{"compound": "Mn₂SrGe", "space_group": "P4/nmm", "method": "r²SCAN", "cell volume V (Z = 4) [Å³]": 351.2, "volume per atom [Å³]": 21.95}
{"compound": "Al₂GaAg", "space_group": "R3̄m", "method": "r²SCAN", "cell volume V (hexagonal axes, Z = 3) [Å³]": 198.7, "volume per atom [Å³]": 16.56}
{"compound": "Al₄InN₅", "space_group": "I4̄", "method": "HSE06", "cell volume V [Å³]": 224.8, "number of formula units Z": 2}
{"compound": "Ba₂NH", "space_group": "R3m", "method": "PBEsol", "cell volume V (hexagonal axes) [Å³]": 273.2, "number of atoms in the cell": 12}
{"compound": "SnPdNiHf", "space_group": "F4̄3m", "method": "HISS", "cell volume V [Å³]": 261.1, "number of atoms in the cell": 16}
{"compound": "Sn₂Rh₄NiLa", "space_group": "R3̄m", "method": "r²SCAN", "cell volume V (hexagonal axes, Z = 3) [Å³]": 427.7}
{"compound": "GaPd₂V₂", "space_group": "I4/mmm", "method": "PBE", "cell volume V [Å³]": 143.9, "number of formula units Z": 2}
{"compound": "cubic BAs", "space_group": "F4̄3m", "method": "PBEsol", "cell volume V [Å³]": 108.8, "number of formula units Z": 4}
{"compound": "SnInO₂", "space_group": "R3̄m", "method": "r²SCAN", "cell volume V (hexagonal axes, 12 atoms) [Å³]": 189.5}
{"compound": "B₃AlP₃As", "space_group": "Amm2", "method": "SevenNet-0 (machine-learned potential)", "cell volume V (16 atoms) [Å³]": 220.1}
{"compound": "Ni15VSi8O32", "space_group": "Cm", "method": "r²SCAN+U", "cell volume V (Z = 2) [Å³]": 1055, "volume per atom [Å³]": 9.420}
{"compound": "Cs₃PuO₄(OH)₂·3H₂O", "space_group": "C2/c", "method": "r²SCAN+U", "cell volume V [Å³]": 1152, "number of formula units Z": 4}
{"compound": "Na2ZnTiO4", "space_group": "P21", "method": "r²SCAN", "cell volume V [Å³]": 661.9, "number of atoms in the cell": 48}
{"compound": "Zr₂Pb₃O₇", "space_group": "I4/mmm", "method": "MACE-MPA-0 (machine-learned potential)", "cell volume V [Å³]": 375.7, "number of atoms in the cell": 24, "volume per atom [Å³]": 15.65}
{"compound": "ZrSrO₃", "space_group": "R3̄c", "method": "r²SCAN", "cell volume V (hexagonal axes) [Å³]": 419.7, "number of formula units Z": 6}
{"compound": "HgCd₂Se₂Te", "space_group": "Cm", "method": "PET-OMat-S (machine-learned potential)", "cell volume V [Å³]": 387.0, "number of formula units Z": 2}